Calculated properties

formula	symmetry	functional	result
TeI	C2/m, #12	r²SCAN+D4	cell volume V 361.8 Å³; number of atoms in the cell 8
Rb<sub>2</sub>CdPb	Cmcm, #63	hybrid DFT (HSE06)	cell volume V (Z = 4) 707.6 Å³